Calculated properties

When 1L BiOCl on a NiSi2(111) electrode is calculated with r²SCAN+rVV10 with HSE06 band edges (remark: this method failed a lab check: a barrier's change between two contacts, against spectra), the barrier height ΦBp is 3.628 eV. When a-Al0.7Si0.3ON0.43/GaN is calculated with r²SCAN with hybrid band edges (remark: a learned potential made the glass), the hole tunneling barrier is 0.187 eV. We ran r²SCAN with hybrid band edges on a-Lu0.6Ta0.4O1.16N0.5/GaN (remark: a learned potential made the glass) and found that its hole tunneling barrier is 0.073 eV. When the interface between NiW and a-HfO2 is calculated with r²SCAN with HSE06 band edges (remark: a learned potential made the glass; doubtful), the barrier height ΦBp is 3.767 eV. When a-Dy0.9Al0.1O0.91N0.39/GaN is calculated with r²SCAN with hybrid band edges (remark: a learned potential made the glass; 4f levels left out), the hole tunneling barrier is -0.464 eV. When the interface between Ba3Ru and a-SiO2 is calculated with r²SCAN with HSE06 band edges (remark: a learned potential made the glass; doubtful), the barrier height ΦBp is 6.475 eV. When the interface between Sr3Ca and a-HfO2 is calculated with r²SCAN with HSE06 band edges (remark: a learned potential made the glass; doubtful), the barrier height ΦBp is 4.636 eV. We ran r²SCAN with HSE06 band edges on crystalline Ru3Ni on amorphous ZrO2 with 7 O/nm² between them (remark: a learned potential made the glass; doubtful) and found that its barrier height ΦBp is 2.559 eV. When a-Ti0.9Sc0.1O1.95/1L MoTe2 is calculated with r²SCAN with hybrid band edges (remark: a learned potential made the glass; this method failed its lab check), the hole tunneling barrier is 3.437 eV. When crystalline Nb3VC4 on amorphous Al2O3 with 4.5 O/nm² between them is calculated with r²SCAN with HSE06 band edges (remark: a learned potential made the glass; doubtful), the barrier height ΦBp is 4.235 eV. When FeW on amorphous SiO2 is calculated with r²SCAN with HSE06 band edges (remark: a learned potential made the glass; doubtful), the barrier height ΦBp is 5.009 eV. When largely disordered BaRe on amorphous HfO2 is calculated with r²SCAN with HSE06 band edges (remark: a learned potential made the glass; doubtful), the barrier height ΦBp is 4.745 eV. We ran r²SCAN with HSE06 band edges on the interface between crystalline MoTaC2 and a-HfO2, with 4.5 O/nm² at the interface (remark: a learned potential made the glass; doubtful) and found that its barrier height ΦBp is 3.827 eV. When the interface between Bi3Pt and a-SiO2 is calculated with r²SCAN with HSE06 band edges (remark: a learned potential made the glass; doubtful), the barrier height ΦBp is 5.266 eV. When the interface between BaTc and a-HfO2 is calculated with r²SCAN with HSE06 band edges (remark: a learned potential made the glass; doubtful), the barrier height ΦBp is 4.606 eV. When Ag3Ru on amorphous ZrO2 is calculated with r²SCAN with HSE06 band edges (remark: a learned potential made the glass; doubtful), the barrier height ΦBp is 3.736 eV. When monolayer BiOI on W(111) is calculated with r²SCAN+rVV10 with HSE06 band edges (remark: the sheet didn't stay whole; this method failed a lab check: a barrier's change between two contacts, against spectra), the barrier height ΦBp is 2.70 eV. When amorphous Ho0.9Ga0.1O1.5 on GaN is calculated with r²SCAN with hybrid band edges (remark: a learned potential made the glass; 4f levels left out), the hole tunneling barrier is 0.953 eV. We ran r²SCAN with HSE06 band edges on CdZr on amorphous HfO2 (remark: a learned potential made the glass; doubtful) and found that its barrier height ΦBp is 4.30 eV. We ran r²SCAN with HSE06 band edges on the interface between crystalline Ta3Nb and a-HfO2, with 2 O/nm² at the interface (remark: a learned potential made the glass; doubtful) and found that its barrier height ΦBp is 4.168 eV. When the interface between Sb3Pt and a-HfO2 is calculated with r²SCAN with HSE06 band edges (remark: a learned potential made the glass; doubtful), the barrier height ΦBp is 3.069 eV. When a-Ba2Sc2O5/GaN is calculated with r²SCAN with hybrid band edges (remark: a learned potential made the glass), the hole tunneling barrier is 0.263 eV. We ran r²SCAN+rVV10 with HSE06 band edges on monolayer BiOCl on HfN(100) (remark: this method failed a lab check: a barrier's change between two contacts, against spectra) and found that its barrier height ΦBp is 4.34 eV. When the interface between crystalline Mo3TiN4 and a-ZrO2, with 2 O/nm² at the interface is calculated with r²SCAN with HSE06 band edges (remark: a learned potential made the glass; doubtful), the barrier height ΦBp is 3.723 eV. When amorphous Si0.6Zr0.4O2 on 4H-SiC is calculated with r²SCAN with hybrid band edges (remark: a learned potential made the glass), the hole tunneling barrier is 2.598 eV. When the interface between crystalline Cu3Mo and a-Al2O3, with 2 O/nm² at the interface is calculated with r²SCAN with HSE06 band edges (remark: a learned potential made the glass; doubtful), the barrier height ΦBp is 3.77 eV. We ran r²SCAN with hybrid band edges on amorphous Hf0.9Al0.1O1.67N0.19 on GaN (remark: a learned potential made the glass) and found that its hole tunneling barrier is 0.778 eV. We ran r²SCAN with HSE06 band edges on the interface between BiRe and a-HfSiO4 (remark: a learned potential made the glass; doubtful) and found that its barrier height ΦBp is 4.479 eV. When the interface between crystalline HfRe and a-ZrO2, with 7 O/nm² at the interface is calculated with r²SCAN with HSE06 band edges (remark: a learned potential made the glass; doubtful), the barrier height ΦBp is 4.101 eV. When the interface between AlNi and a-ZrO2 is calculated with r²SCAN with HSE06 band edges (remark: a learned potential made the glass; doubtful), the barrier height ΦBp is 4.02 eV. When the interface between crystalline W3Zr and a-ZrO2, with 2 O/nm² at the interface is calculated with r²SCAN with HSE06 band edges (remark: a learned potential made the glass; doubtful), the barrier height ΦBp is 4.117 eV. We ran r²SCAN with HSE06 band edges on the interface between Ba and a-HfSiO4 (remark: a learned potential made the glass; doubtful) and found that its barrier height ΦBp is 5.13 eV.